Simulation summary

When Zn2SeTe in P-4m2, tetragonal is calculated with DFT-PBE, the unit cell volume is 105.8 Å³ and the number of formula units Z is 1.
We ran DFT-r2SCAN on Na4SnO4 (sodium orthostannate) in Cmcm, orthorhombic and found that its unit cell volume is 535.0 Å³, its number of formula units Z is 4 and its volume per atom is 14.86 Å³.